crystal & space group & functional & result \\
\hline
BeSbF5 & P-1 & r²SCAN+rVV10 & unit cell volume 184.8 Å³; number of formula units Z 2 \\
Pt$_{3}$Zn$_{2}$ & R$\bar{3}$m & r2SCAN & unit cell volume (hexagonal axes) 219.4 Å³; number of formula units Z 3 \\
fcc Pt & - & MACE-MPA-0 (machine-learned potential) & unit cell volume (4 atoms) 62.88 Å³; volume per atom 15.72 Å³ \\
Ni$_{3}$ZrO$_{5}$ & P$\bar{1}$ & r²SCAN+U & unit cell volume 748.1 Å³; number of formula units Z 8 \\